## AuSc5Se4 [I4/m]
r2SCAN meta-GGA results
elastic constant C16: -18.4 GPa

## BaMnNiAs2 [I-4m2]
r2SCAN meta-GGA results
elastic constant C11: 112 GPa
elastic constant C12: 19.2 GPa
elastic constant C13: 45.3 GPa
elastic constant C33: 80.6 GPa
elastic constant C44: 33.1 GPa
elastic constant C66: 28.0 GPa

## Eu3Rh [Pnma]
r2SCAN meta-GGA results
elastic constant C44: 8.9 GPa
elastic constant C55: 19.3 GPa
elastic constant C66: 18.6 GPa

## SrNiCuGe2 [I-4m2]
r2SCAN meta-GGA results
elastic constant C11: 164 GPa
elastic constant C12: 37.9 GPa
elastic constant C13: 56.3 GPa
elastic constant C33: 107 GPa
elastic constant C44: 40.0 GPa
elastic constant C66: 33.5 GPa